DFT results

crystal	space group	theory	unit cell volume (12 atoms) [Å³]
ScNiSn	P63/mmc	r²SCAN	218.0